First-principles data

crystal & space group & method & result \\
\hline
Mo2C & Pbcn & DFT (PBE) & unit cell volume 149.8 Å³; number of formula units Z 4; volume per atom 12.48 Å³ \\
LaNi$_5$Sn & P6$_3$/mmc & DFT (PBE) & unit cell volume 420.0 Å³; number of atoms in the cell 28 \\